First-principles data

1. Na4AuPu3S8 (C2/m): DFT (r2SCAN) magnitude of the Au spin magnetic moment with spin-orbit coupling 0.19 μB, total spin magnetization with SOC 13.02 μB per formula unit
2. BaBiCoO4 (P-1): r2SCAN+U magnitude of the Co spin magnetic moment with spin-orbit coupling 2.73 μB
3. RhPd6Pt12 (R-3): DFT (r2SCAN) magnitude of the Rh spin magnetic moment with spin-orbit coupling 1.12 μB, magnitude of the Pd spin magnetic moment with spin-orbit coupling 0.23 μB, magnitude of the Pt spin magnetic moment with spin-orbit coupling 0.23 μB, total spin magnetization with SOC 5.11 μB per formula unit
4. Ba7AgBi2O2 (I4/mmm): r2SCAN+rVV10 magnitude of the Ag spin magnetic moment with spin-orbit coupling 0.34 μB
5. LiBaPuO5 (C2/c): DFT (r2SCAN) magnitude of the Pu spin magnetic moment with spin-orbit coupling 1.00 μB
6. CrPd3Pt4 (I4/mmm): DFT (r2SCAN) magnitude of the Cr spin magnetic moment with spin-orbit coupling 3.04 μB, total spin magnetization with SOC 3.61 μB per formula unit